Ca4Cd4SiGe3 (space group I4mm) by HSE06 -> volume of the conventional unit cell 573.3 Å³, number of formula units Z 2
YTlS<sub>2</sub> (space group R-3m, rhombohedral) by r2SCAN -> volume of the conventional unit cell (hexagonal axes) 314.5 Å³, number of formula units Z 3, volume per atom 26.21 Å³
HfZr2N3 (space group C2/m) by PBEsol -> volume of the conventional unit cell 280.0 Å³, number of atoms in the cell 24
SnZr<sub>3</sub>O<sub>7</sub> (space group Pmmn, orthorhombic) by r2SCAN -> volume of the conventional unit cell (Z = 2) 272.4 Å³